Computed values

Task: estimate the DFT (r2SCAN) result for Ca2YPd2 in P4/mbm.
Answer: ρ × λ (worst axis) 25.3 ×10⁻¹⁶ Ω m²

Q: What does DFT (r2SCAN) give for CrNb4C2S4 in #10?
A: The ρ × λ (worst axis) is 36.9 ×10⁻¹⁶ Ω m².